Calculated properties

Crystal; Space group; Theory; Remark; Result
La2AuP2O; C2/m; HSE06 + SOC; -; "Seebeck coefficient S (undoped, DOS scattering, 300 K) -34 μV K⁻¹; Seebeck coefficient S (undoped, DOS scattering, 600 K) 56 μV K⁻¹; Seebeck coefficient S (undoped, DOS scattering, 900 K) 81 μV K⁻¹"
CdSnAsP; I212121; r²SCAN + SOC; The undoped crystal's own electrons and holes change the coefficient by 10 μV/K or more up to 10¹⁸ per cm³ at 600 K and up to 10¹⁹ at 900 K, and the second set's often at heavier doping and lower temperature too. Those values, of which some even have their sign reversed, hang on the gap, and on giving electrons and holes the same relaxation time. r2SCAN usually makes a gap too narrow. HSE06 gives these bands a gap of 0.75 eV; "Seebeck coefficient S (undoped, DOS scattering, 300 K) -624 μV K⁻¹; Seebeck coefficient S (undoped, DOS scattering, 600 K) -290 μV K⁻¹; Seebeck coefficient S (undoped, DOS scattering, 900 K) -182 μV K⁻¹"
TmMgSn; I4/mmm; HSE06; -; "Seebeck coefficient S (undoped, DOS scattering, 300 K) 6 μV K⁻¹; Seebeck coefficient S (undoped, DOS scattering, 600 K) 7 μV K⁻¹; Seebeck coefficient S (undoped, DOS scattering, 900 K) 5 μV K⁻¹"
Sc2Rh5AlB2; P4/mbm; r²SCAN + SOC; The undoped crystal's own electrons and holes change the coefficient by 10 μV/K or more up to 10²¹ per cm³ at 300 K, up to 10²¹ at 600 K and up to 10²¹ at 900 K, and the second set's often at heavier doping and lower temperature too. Those values hang on the overlap, and on giving electrons and holes the same relaxation time. r2SCAN can close a real gap. HSE06 gives these bands no gap; "Seebeck coefficient S (undoped, DOS scattering, 300 K) -3 μV K⁻¹; Seebeck coefficient S (undoped, DOS scattering, 600 K) -16 μV K⁻¹; Seebeck coefficient S (undoped, DOS scattering, 900 K) -20 μV K⁻¹"
SrCaMgP2; No. 36; r²SCAN + SOC; -; Seebeck coefficient S (undoped, DOS scattering, 900 K) -585 μV K⁻¹
Cs2P3; No. 69; HSE06 + SOC; -; Seebeck coefficient S (undoped, DOS scattering, 900 K) 187 μV K⁻¹
GeSiSe3; C2/m; r²SCAN + SOC; The undoped crystal's own electrons and holes change the coefficient by 10 μV/K or more up to 10¹⁸ per cm³ at 900 K, and the second set's often at heavier doping and lower temperature too. Those values hang on the gap, and on giving electrons and holes the same relaxation time. r2SCAN usually makes a gap too narrow. HSE06 gives these bands a gap of 1.55 eV; "Seebeck coefficient S (undoped, DOS scattering, 600 K) -808 μV K⁻¹; Seebeck coefficient S (undoped, DOS scattering, 900 K) -525 μV K⁻¹"
YPS; Pnma; r²SCAN + SOC; The undoped crystal's own electrons and holes change the coefficient by 10 μV/K or more up to 10¹⁹ per cm³ at 600 K and up to 10²⁰ at 900 K, and the second set's often at heavier doping and lower temperature too. Those values, of which some even have their sign reversed, hang on the gap, and on giving electrons and holes the same relaxation time. r2SCAN usually makes a gap too narrow. HSE06 gives these bands a gap of 0.89 eV; "Seebeck coefficient S (undoped, DOS scattering, 300 K) -842 μV K⁻¹; Seebeck coefficient S (undoped, DOS scattering, 600 K) -488 μV K⁻¹; Seebeck coefficient S (undoped, DOS scattering, 900 K) -347 μV K⁻¹"
Rb2LiAlBi2; No. 72; HSE06 + SOC; -; "Seebeck coefficient S (undoped, DOS scattering, 300 K) -914 μV K⁻¹; Seebeck coefficient S (undoped, DOS scattering, 600 K) -474 μV K⁻¹; Seebeck coefficient S (undoped, DOS scattering, 900 K) -320 μV K⁻¹"
MgP4; P21/c; HSE06 + SOC; -; Seebeck coefficient S (undoped, DOS scattering, 900 K) -215 μV K⁻¹
BaSrAuN; No. 63; r²SCAN + SOC; The undoped crystal's own electrons and holes change the coefficient by 10 μV/K or more up to 10¹⁹ per cm³ at 300 K, up to 10²⁰ at 600 K and up to 10²¹ at 900 K, and the second set's often at heavier doping and lower temperature too. Those values, of which some even have their sign reversed, hang on the gap, and on giving electrons and holes the same relaxation time. r2SCAN usually makes a gap too narrow; "Seebeck coefficient S (undoped, DOS scattering, 300 K) -215 μV K⁻¹; Seebeck coefficient S (undoped, DOS scattering, 600 K) -160 μV K⁻¹; Seebeck coefficient S (undoped, DOS scattering, 900 K) -164 μV K⁻¹"
Sr3Mg2Cu2Sb4; No. 164; HSE06 + SOC; -; "Seebeck coefficient S (undoped, DOS scattering, 300 K) 953 μV K⁻¹; Seebeck coefficient S (undoped, DOS scattering, 600 K) 494 μV K⁻¹; Seebeck coefficient S (undoped, DOS scattering, 900 K) 336 μV K⁻¹"
ordered GeSe0.75S0.25; No. 31; HSE06 + SOC; -; "Seebeck coefficient S (undoped, DOS scattering, 600 K) -153 μV K⁻¹; Seebeck coefficient S (undoped, DOS scattering, 900 K) -65 μV K⁻¹"
Mg2Ir5AlB2; No. 127; r²SCAN + SOC; The undoped crystal's own electrons and holes change the coefficient by 10 μV/K or more up to 10²¹ per cm³ at 300 K, up to 10²¹ at 600 K and up to 10²¹ at 900 K, and the second set's often at heavier doping and lower temperature too. Those values hang on the overlap, and on giving electrons and holes the same relaxation time. r2SCAN can close a real gap; "Seebeck coefficient S (undoped, DOS scattering, 300 K) 0 μV K⁻¹; Seebeck coefficient S (undoped, DOS scattering, 600 K) -6 μV K⁻¹; Seebeck coefficient S (undoped, DOS scattering, 900 K) -15 μV K⁻¹"
Cu2InGaTe2Se2; C2; HSE06 + SOC; -; "Seebeck coefficient S (undoped, DOS scattering, 600 K) -710 μV K⁻¹; Seebeck coefficient S (undoped, DOS scattering, 900 K) -475 μV K⁻¹"
Bi3ScSe6; No. 11; HSE06 + SOC; -; "Seebeck coefficient S (undoped, DOS scattering, 300 K) -524 μV K⁻¹; Seebeck coefficient S (undoped, DOS scattering, 600 K) -238 μV K⁻¹; Seebeck coefficient S (undoped, DOS scattering, 900 K) -179 μV K⁻¹"
alpha-PbO; No. 129; r²SCAN + SOC; -; Seebeck coefficient S (undoped, DOS scattering, 900 K) -811 μV K⁻¹
La5AgSe8; No. 82; r²SCAN + SOC; -; Seebeck coefficient S (undoped, DOS scattering, 900 K) -723 μV K⁻¹
Ag2HfTeO6; No. 146; r²SCAN + SOC; The undoped crystal's own electrons and holes change the coefficient by 10 μV/K or more up to 10¹⁹ per cm³ at 900 K, and the second set's often at heavier doping and lower temperature too. Those values, of which some even have their sign reversed, hang on the gap, and on giving electrons and holes the same relaxation time. r2SCAN usually makes a gap too narrow. HSE06 gives these bands a gap of 2.31 eV; Seebeck coefficient S (undoped, DOS scattering, 900 K) -573 μV K⁻¹
ordered Cd0.2Zn0.8Te0.8S0.2; No. 44; r²SCAN + SOC; -; Seebeck coefficient S (undoped, DOS scattering, 900 K) -769 μV K⁻¹
ordered W0.75Mo0.25S2; No. 187; HSE06 + SOC; -; "Seebeck coefficient S (undoped, DOS scattering, 600 K) 206 μV K⁻¹; Seebeck coefficient S (undoped, DOS scattering, 900 K) 262 μV K⁻¹"
TaSb2; C2/m; r²SCAN + SOC; The undoped crystal's own electrons and holes change the coefficient by 10 μV/K or more up to 10²⁰ per cm³ at 300 K, up to 10²¹ at 600 K and up to 10²¹ at 900 K, and the second set's often at heavier doping and lower temperature too. Those values, of which some even have their sign reversed, hang on the overlap, and on giving electrons and holes the same relaxation time. HSE06 gives these bands no gap; "Seebeck coefficient S (undoped, DOS scattering, 300 K) -17 μV K⁻¹; Seebeck coefficient S (undoped, DOS scattering, 600 K) -23 μV K⁻¹; Seebeck coefficient S (undoped, DOS scattering, 900 K) -19 μV K⁻¹"
Cs2Pt3S4; No. 69; r²SCAN + SOC; -; Seebeck coefficient S (undoped, DOS scattering, 900 K) -159 μV K⁻¹
Li7Sn2; No. 65; r²SCAN + SOC; The undoped crystal's own electrons and holes change the coefficient by 10 μV/K or more up to 10²⁰ per cm³ at 300 K, up to 10²¹ at 600 K and up to 10²¹ at 900 K, and the second set's often at heavier doping and lower temperature too. Those values, of which some even have their sign reversed, hang on the overlap, and on giving electrons and holes the same relaxation time. r2SCAN can close a real gap. HSE06 gives these bands no gap; "Seebeck coefficient S (undoped, DOS scattering, 300 K) -3 μV K⁻¹; Seebeck coefficient S (undoped, DOS scattering, 600 K) -12 μV K⁻¹; Seebeck coefficient S (undoped, DOS scattering, 900 K) -16 μV K⁻¹"
Ca2AgScTe4; P2/m; r²SCAN + SOC; The undoped crystal's own electrons and holes change the coefficient by 10 μV/K or more up to 10¹⁹ per cm³ at 600 K and up to 10²⁰ at 900 K, and the second set's often at heavier doping and lower temperature too. Those values, of which some even have their sign reversed, hang on the gap, and on giving electrons and holes the same relaxation time. r2SCAN usually makes a gap too narrow. HSE06 gives these bands a gap of 0.77 eV; "Seebeck coefficient S (undoped, DOS scattering, 300 K) 291 μV K⁻¹; Seebeck coefficient S (undoped, DOS scattering, 600 K) 110 μV K⁻¹; Seebeck coefficient S (undoped, DOS scattering, 900 K) 25 μV K⁻¹"
RbSb2; C2/m; HSE06 + SOC; -; "Seebeck coefficient S (undoped, DOS scattering, 600 K) -129 μV K⁻¹; Seebeck coefficient S (undoped, DOS scattering, 900 K) 23 μV K⁻¹"
NiHf2S4; Cm; r²SCAN + SOC; The undoped crystal's own electrons and holes change the coefficient by 10 μV/K or more up to 10¹⁸ per cm³ at 300 K, up to 10¹⁹ at 600 K and up to 10²⁰ at 900 K, and the second set's often at heavier doping and lower temperature too. Those values, of which some even have their sign reversed, hang on the gap, and on giving electrons and holes the same relaxation time. r2SCAN usually makes a gap too narrow. HSE06 gives these bands a gap of 0.88 eV; "Seebeck coefficient S (undoped, DOS scattering, 300 K) 422 μV K⁻¹; Seebeck coefficient S (undoped, DOS scattering, 600 K) 198 μV K⁻¹; Seebeck coefficient S (undoped, DOS scattering, 900 K) 107 μV K⁻¹"
HgZn2Te3; No. 9; r²SCAN + SOC; The undoped crystal's own electrons and holes change the coefficient by 10 μV/K or more up to 10¹⁸ per cm³ at 900 K, and the second set's often at heavier doping and lower temperature too. Those values hang on the gap, and on giving electrons and holes the same relaxation time. r2SCAN usually makes a gap too narrow. HSE06 gives these bands a gap of 1.14 eV; "Seebeck coefficient S (undoped, DOS scattering, 600 K) -612 μV K⁻¹; Seebeck coefficient S (undoped, DOS scattering, 900 K) -403 μV K⁻¹"
Bi3InS6; No. 160; HSE06 + SOC; -; "Seebeck coefficient S (undoped, DOS scattering, 600 K) -631 μV K⁻¹; Seebeck coefficient S (undoped, DOS scattering, 900 K) -465 μV K⁻¹"
ordered Mg0.25Cd0.75Te; No. 38; HSE06 + SOC; -; Seebeck coefficient S (undoped, DOS scattering, 900 K) -914 μV K⁻¹
SrAg4Sb2; No. 166; r²SCAN + SOC; The undoped crystal's own electrons and holes change the coefficient by 10 μV/K or more up to 10²¹ per cm³ at 300 K, up to 10²¹ at 600 K and up to 10²¹ at 900 K, and the second set's often at heavier doping and lower temperature too. Those values, of which some even have their sign reversed, hang on the overlap, and on giving electrons and holes the same relaxation time. r2SCAN can close a real gap. HSE06 gives these bands no gap; "Seebeck coefficient S (undoped, DOS scattering, 600 K) 4 μV K⁻¹; Seebeck coefficient S (undoped, DOS scattering, 900 K) 1 μV K⁻¹"
SrAs; No. 189; HSE06 + SOC; -; "Seebeck coefficient S (undoped, DOS scattering, 300 K) -638 μV K⁻¹; Seebeck coefficient S (undoped, DOS scattering, 600 K) -349 μV K⁻¹; Seebeck coefficient S (undoped, DOS scattering, 900 K) -257 μV K⁻¹"